Simulation summary

r2SCAN run on SnNb3S6 [P63/mcm] finished: density = 4.60 g/cm³, energy above competing phases = -36 meV/atom, cohesive energy = 5.21 eV/atom, states at Fermi level = 0.29 per eV per atom; vs measured: SnNb3S6 (hexagonal, Sn-intercalated NbS2): density = 4.707 g/cm³ (calculated from X-ray cell)
r2SCAN+rVV10 run on TlClO2 [P-421m] finished: net magnetic moment = 0.00 μB/atom
r2SCAN run on HfWSi [P3m1] finished: lowest optical phonon at the zone centre (negative if imaginary) = 108.9 cm⁻¹
r2SCAN+U run on Li11Co6O18 [Fdd2] finished: volume = 8.1 Å³/atom
r2SCAN+rVV10 run on CaY2ThTe6 [Fdd2] finished: net magnetic moment = 0.00 μB/atom
VASP (PBEsol with hybrid band edges) run on crystal of WSe2 grown at anion share 0.65 and a temperature of 1100 °C, with niobium doping of 10^20.6 per cm³ (remark: an upper limit) finished: log10 of the compensating charge per cm³ = 12
PBEsol+D3(BJ) run on stishovite (silicon(IV) oxide), [110] axis strained uniaxially by -1% finished: energy relative to the unstrained cell = 1.476 meV/atom, uniaxial stress, positive in tension = -6.250 GPa
r2SCAN+rVV10 run on YCuTe2 [P63mc] finished: volume = 27.8 Å³/atom
r2SCAN+rVV10 run on NbMoSe4 [Cm] finished: volume = 21.2 Å³/atom
PW91 run on BN [F-43m], Zn substituting for B, 12.5% Zn (remark: doubtful) finished: net spin moment of the cell = 0.000 μB, largest spin moment on one atom = 0.000 μB
MACE-MPA-0 (machine-learned potential) run on cubic Ba2BiTaO6 finished: volume = 16.5 Å³/atom
PBEsol run on rocksalt lithium fluoride finished: lattice constant a = 4.003 Å, density = 2.686 g/cm³, mean distance to the nearest neighbour = 2.002 Å, mean distance from Li to its 6 nearest neighbours = 2.002 Å; vs measured: a = 4.03 Å (298 K, x-ray diffraction), density = 2.63 g/cm³ (cubic)